Calculated properties

KClO4 [Pnma]; r2SCAN; unit-cell volume: 358.1 Å³; number of formula units Z: 4
rock-salt GeS [Fm-3m]; SevenNet-l3i5 (machine-learned potential); unit-cell volume (8 atoms): 162.0 Å³
PtSbSe [P3m1, No. 156]; PET-OMAD-S (machine-learned potential); unit-cell volume (3 atoms): 64.73 Å³
Sc$_{8}$OsPt$_{2}$ [C2/m, No. 12]; r2SCAN; unit-cell volume (Z = 2): 451.0 Å³